r²SCAN with spin–orbit coupling predicts that In2F3 (space group C2/m) has an intrinsic σ/τ at 600 K of 2.1e-05 ×10¹⁸ per Ω m s and an intrinsic σ/τ at 900 K of 0.0024 ×10¹⁸ per Ω m s. HSE06 with spin–orbit coupling gives CuSbSr (space group #194) an intrinsic electrical conductivity in the a direction divided by the relaxation time at 300 K of 0.048 ×10¹⁸ per Ω m s, an intrinsic electrical conductivity in the a direction divided by the relaxation time at 600 K of 1.1 ×10¹⁸ per Ω m s, an intrinsic electrical conductivity in the a direction divided by the relaxation time at 900 K of 3.7 ×10¹⁸ per Ω m s, a relaxation-time-normalized electrical conductivity of the undoped crystal parallel to the c axis at 300 K of 0.012 ×10¹⁸ per Ω m s, a relaxation-time-normalized electrical conductivity of the undoped crystal parallel to the c axis at 600 K of 0.27 ×10¹⁸ per Ω m s and a relaxation-time-normalized electrical conductivity of the undoped crystal parallel to the c axis at 900 K of 0.96 ×10¹⁸ per Ω m s.